When InCd$_{2}$NaTe$_{4}$ [I-42m, tetragonal] is calculated with r²SCAN+rVV10, the volume of the conventional unit cell (16 atoms) is 576.8 Å³.